{"formula": "Al4SiO8", "sg": "C2/m", "case": "Si vacancy", "xc": "r²SCAN with HSE06 band edges", "remark": "further charges may be stable", "unpaired electron count at charge +1": 1, "unpaired electron count at charge 0": 2, "unpaired electron count at charge -1": 3, "unpaired electron count at charge -2": 2, "unpaired electron count at charge -3": 1, "unpaired electron count at charge -4": 0.00}
{"formula": "zinc-blende InN", "case": "manganese substitutional on indium", "xc": "r²SCAN with HSE06 band edges", "remark": "further charges may be stable", "unpaired electron count at charge +2": 2}
{"formula": "MgGeTe2", "sg": "#166", "case": "antisite tellurium on the germanium sublattice", "xc": "r²SCAN+rVV10 with HSE06 band edges", "remark": "further charges may be stable", "unpaired electron count at charge +2": 0.00, "unpaired electron count at charge +1": 1, "unpaired electron count at charge 0": 0.00}
{"formula": "Ba5Si2N6", "sg": "P212121", "case": "Co on Si's site, site 4a at 0.19 0.63 0.81", "xc": "r²SCAN with HSE06 band edges", "remark": "further charges may be stable", "unpaired electron count at charge +2": 1, "unpaired electron count at charge -1": 4, "unpaired electron count at charge -2": 3}
{"formula": "CsTa3O6(SeO3)2", "sg": "#164", "case": "oxygen self-interstitial", "xc": "r²SCAN with HSE06 band edges", "remark": "further charges may be stable", "unpaired electron count at charge +2": 0.00, "unpaired electron count at charge +1": 1, "unpaired electron count at charge 0": 0.00, "unpaired electron count at charge -2": 0.00}
{"formula": "Cu2CdSnS4", "sg": "Pmn21", "case": "Sn vacancy", "xc": "r²SCAN with HSE06 band edges", "unpaired electron count at charge -2": 2}
{"formula": "Ba2GaNbO6", "sg": "Fm-3m", "case": "Mg on Ga's site", "xc": "r²SCAN with HSE06 band edges", "unpaired electron count at charge +1": 0.00, "unpaired electron count at charge 0": 1, "unpaired electron count at charge -1": 0.00}
{"formula": "BaAgScSe3", "sg": "P21/m", "case": "Mn on Sc's site", "xc": "r²SCAN+rVV10 with HSE06 band edges", "unpaired electron count at charge 0": 4, "unpaired electron count at charge -1": 5}
{"formula": "MgSnN2", "sg": "I-42d", "case": "C on N's site", "xc": "r²SCAN with HSE06 band edges", "unpaired electron count at charge +1": 2, "unpaired electron count at charge 0": 1, "unpaired electron count at charge -1": 0.00}
{"formula": "Al3O3N", "sg": "#166", "case": "magnesium substitutional on aluminum, crystallographic site 3a located at 0, 0, 0", "xc": "r²SCAN with HSE06 band edges", "remark": "further charges may be stable", "unpaired electron count at charge 0": 1, "unpaired electron count at charge -1": 0.00}
{"formula": "Mg2AsN3", "sg": "#36", "case": "antisite arsenic on the magnesium sublattice", "xc": "r²SCAN with HSE06 band edges", "remark": "further charges may be stable", "unpaired electron count at charge +3": 0.00, "unpaired electron count at charge +1": 0.00, "unpaired electron count at charge 0": 1, "unpaired electron count at charge -1": 0.00}
{"formula": "Mg4Sb2O9", "sg": "#165", "case": "antisite magnesium on the antimony sublattice", "xc": "r²SCAN with HSE06 band edges", "remark": "further charges may be stable", "unpaired electron count at charge -1": 2, "unpaired electron count at charge -2": 1, "unpaired electron count at charge -3": 0.00}